Computed values

DFT-PBEsol gives Hg2MgTe3 (P-3m1) a volume of the unit cell of 161.3 Å³, a number of atoms in the cell of 6 and a volume per atom of 26.88 Å³. r2SCAN+rVV10 gives chromium heminitride (P42/mnm) a volume of the unit cell (6 atoms) of 57.49 Å³. DFT-PBEsol predicts that Li2Ga2Se3S (Cm) has a volume of the unit cell of 355.4 Å³ and a number of atoms in the cell of 16. DFT-r2SCAN gives PtMo3S4Te4 (R3m) a volume of the unit cell (hexagonal axes, Z = 3) of 822.0 Å³ and a volume per atom of 22.83 Å³. r2SCAN+rVV10 predicts that zinc indium telluride (I-4) has a volume of the unit cell of 470.1 Å³, a number of formula units Z of 2 and a volume per atom of 33.58 Å³. r2SCANh gives cubic Laves phase Fe2Gd a volume of the unit cell (Z = 8) of 419.3 Å³. DFT-r2SCAN gives GeSi (P3112) a volume of the unit cell of 138.6 Å³, a number of atoms in the cell of 6 and a volume per atom of 23.10 Å³. PBE+U predicts that Ta2FeCdO7 (Ima2) has a volume of the unit cell (44 atoms) of 572.4 Å³. r2SCAN+rVV10 predicts that InCu2S3 (Cc) has a volume of the unit cell (Z = 4) of 469.2 Å³. DFT-r2SCAN gives AlCuLiBS4 (Pc) a volume of the unit cell of 268.0 Å³ and a number of formula units Z of 2. DFT-PBEsol predicts that lead metastannate (P4mm) has a volume of the unit cell of 68.26 Å³, a number of atoms in the cell of 5 and a volume per atom of 13.65 Å³. r2SCAN+rVV10 gives Be13Zr (Fm-3c) a volume of the unit cell (112 atoms) of 995.7 Å³.